Computed values

We ran r²SCAN on LaZn4Ge3 in P4/mmm and found that its ε″ (interband, 3 eV) is 18 and its ε″ (interband, 5 eV) is 7.5.

We ran r2SCAN + SOC on holes in Ba2LuBiO6 in No. 148 and found that its thermopower at 600 K for a doping level of 1e+18 cm⁻³ is 809 μV/K, its thermopower at 600 K for a doping level of 1e+19 cm⁻³ is 611 μV/K, its thermopower at 600 K for a doping level of 1e+20 cm⁻³ is 412 μV/K and its thermopower at 600 K for a doping level of 1e+21 cm⁻³ is 216 μV/K.

We ran PBEsol on Ta2O5 in No. 65 (+2.4% (100) biaxial strain) (remark: without LO-TO splitting) and found that its ω_max(Γ) is 810 cm^-1.

When CSe2 in No. 136 (+0.75% shear, axes [110] and [001]) is calculated with HSE06+D3, the avg. NN distance r_NN is 1.686 Å, the d_min(C–first shell) is 1.686 Å and the maximum first-shell bond length around carbon is 1.686 Å.

When RbZnBr3 in No. 36 (start: r²SCAN) is calculated with GW (G₀W₀@r2SCAN), the calculated electronic band gap is 6.2 eV.

We ran PBEsol on BaAg2SiS3Se in P1 and found that its lowest ω_opt(Γ) (< 0 if imaginary) is 39.71 cm^-1.

We ran r2SCAN+U on InVSbO6 in No. 15 and found that its magnetization M is 0.1 μB per atom.

We ran r²SCAN on Gd2Mn2Ni5Cu3 in P2/m and found that its magnetization M is 0.5 μB per atom.